{"formula": "Ni₄ZnGaN₂", "sg": "P6̄m2", "xc": "PBEsol+DMFT", "Sommerfeld constant [mJ/(mol K²)]": 21.328}